DFT results

Formula; Space group; Method; Remark; Result
Sr₂TeSe; #123; DFT (LDA); -; cell volume (4 atoms) 114.2 Å³
RbPtPaTe3; Cmcm; r2SCAN+rVV10; -; "cell volume V 761.8 Å³; number of formula units Z 4"
CrRuCl₆; #189; r2SCAN+U; -; unit-cell volume (16 atoms) 403.5 Å³
RbZn₂BO₃F₂; #155; SevenNet-l3i5 (machine-learned potential); -; "conventional cell volume (hexagonal axes, Z = 3) 483.6 Å³; volume per atom 17.91 Å³"
Co₃Pd₃In₂Bi₂; #25; PET-OMat-S (machine-learned potential); -; "cell volume (10 atoms) 186.9 Å³; volume per atom 18.69 Å³"
InBiSe₂; #160; DFT-PBEsol; -; volume of the conventional unit cell (hexagonal axes, 12 atoms) 338.6 Å³
half-Heusler LiAlSi; -; DFT-r2SCAN; -; volume of the unit cell (Z = 4) 208.1 Å³
Ir₅NiIn₂C₂; #127; DFT-PBE; -; unit cell volume (20 atoms) 271.2 Å³
Ca₉CdO₁₀; #12; DFT-r2SCAN; -; volume of the unit cell (40 atoms) 547.2 Å³
BST 50/50; #38; rigid-ion Morse (force field); doubtful; "unit cell volume 249.0 Å³; number of atoms in the cell 20"
CdMnTi₂O₆; #146; SevenNet-l3i5 (machine-learned potential); -; "unit cell volume (hexagonal axes) 351.5 Å³; number of atoms in the cell 30; volume per atom 11.72 Å³"
In₃GaP₃As; #6; DFT-PBE; -; unit cell volume (8 atoms) 206.0 Å³
In₂CO; #187; DFT (LDA); -; "unit-cell volume 60.51 Å³; number of formula units Z 1; volume per atom 15.13 Å³"
RuAl2; P4/mmm; PET-MAD-S 1.6 (machine-learned potential); -; conventional cell volume (3 atoms) 49.93 Å³
RuNiSi₄; #166; DFT-PBE; -; "volume of the conventional unit cell (hexagonal axes) 258.2 Å³; number of formula units Z 3; volume per atom 14.34 Å³"
Sb2O3; P212121; DFT-r2SCAN; -; "unit cell volume 694.0 Å³; number of formula units Z 8"
RhCo; I41/amd; MACE-MPA-0 (machine-learned potential); -; "conventional cell volume 102.7 Å³; number of atoms in the cell 8; volume per atom 12.84 Å³"
Sc3NiAu2; P-3m1; SevenNet-0 (machine-learned potential); -; volume of the conventional unit cell (12 atoms) 223.3 Å³
BaCaSi₄; #164; DFT (LDA); -; "unit cell volume 131.4 Å³; number of formula units Z 1"
GaAlN₂; #156; DFT-PBEsol; -; unit cell volume (8 atoms) 87.32 Å³
La3PtAu2As3; P-6m2; DFT-r2SCAN; -; unit-cell volume (Z = 1) 211.8 Å³
YCuTe2; P63mc; HSE06+D3; -; conventional cell volume (8 atoms) 215.6 Å³
thallium arsenic selenide; #160; DFT-PBEsol; -; cell volume (hexagonal axes, Z = 3) 580.2 Å³
TiNb4C4; I4/m; DFT-r2SCAN; -; "cell volume V 221.0 Å³; number of atoms in the cell 18"